Calculated properties

r²SCAN+rVV10 and r²SCAN predicts that CuAuGa2Te4 (I-4) has a directionally averaged high-frequency permittivity of 13.42.

r2SCAN predicts that KNaS (P4/nmm) has a softest optical mode frequency at q = 0 (negative if unstable) of 90.56 1/cm.

r2SCAN gives BaSrCa₂Pd (P4/mmm) a net magnetization of 0.11 Bohr magnetons per atom.

r2SCAN predicts that BaMgPdAg (R3m) has a 5p-projected electron count per Ba site in the occupied bands of 6.0, a centroid of the occupied Ba 5p PDOS (EF = 0) of -13.98 eV, a 4d-projected electron count per Pd site in the occupied bands of 9.7, a centroid of the occupied Pd 4d PDOS (EF = 0) of -2.61 eV, a 4d-projected electron count per Ag site in the occupied bands of 9.9 and a centroid of the occupied Ag 4d PDOS (EF = 0) of -5.13 eV.

PBEsol gives V₁₀Si₆C (P3̄1m) a formation enthalpy of -0.71 eV/atom.

r²SCAN with HSE06's shift gives amorphous Si66Ca34 oxynitride with 59% N (remark: a learned potential made the glass) a computed optical band gap (Tauc) of 4.77 eV and a refractive index at 633 nm of 1.878.

r²SCAN+rVV10 gives As2Te2S (P21/c) a shear modulus of 15 GPa and a Young modulus of 36 GPa.

r²SCAN + spin-orbit coupling gives strontium tellurate (SrTeO₄) (I4₁/a) an energy separation of the spin-split valence bands of 0.00 meV, a spin-splitting coefficient αVB of 0.00 eV Å, an energy separation of the spin-split conduction bands of 0.00 meV and a SOC-induced spin-splitting parameter α (conduction band) of 0.00 eV Å.

DD-RSH-CAM predicts that interstitial H in TaRuAs (F-43m) (remark: further charges may be stable) has an ε(+1/-1) − Ev of 1.10 eV and an Ec − ε(+1/-1) of 0.01 eV.

PBEsol predicts that BaMg2CuIn (I4mm) has a formation enthalpy of -0.15 eV/atom.

r2SCAN predicts that Zr₄Ru₇P₆ (Im3̄m) has an absorptive part of the interband relative permittivity at 0.5 eV of 12, an absorptive part of the interband relative permittivity at 0.75 eV of 15, an absorptive part of the interband relative permittivity at 1 eV of 15, an absorptive part of the interband relative permittivity at 1.25 eV of 22, an absorptive part of the interband relative permittivity at 1.5 eV of 29 and an absorptive part of the interband relative permittivity at 2 eV of 19.

r2SCAN gives La₃FeSi₃ (C2/m) a 5d-projected electron count per La site in the occupied bands of 2.3, a centroid of the occupied La 5d PDOS (EF = 0) of -2.08 eV, a 4f-projected electron count per La site in the occupied bands of 0.2, a centroid of the occupied La 4f PDOS (EF = 0) of -1.60 eV, a 3d-projected electron count per Fe site in the occupied bands of 6.7 and a centroid of the occupied Fe 3d PDOS (EF = 0) of -2.62 eV.